AuKP$_{2}$ (No. 8) | PBEsol+D3(BJ) | volume of the conventional unit cell (8 atoms) 192.7 Å³
Hf7ZrO16 (P1) | DFT-HSE06 | volume of the conventional unit cell 267.6 Å³ | number of formula units Z 1